DFT results

FeSb2Se4 (C2/m) by r²SCAN+rVV10 -> bulk modulus B0 31 GPa
FeVSe2 (P-4m2) by r²SCAN+rVV10 -> bulk modulus B0 30 GPa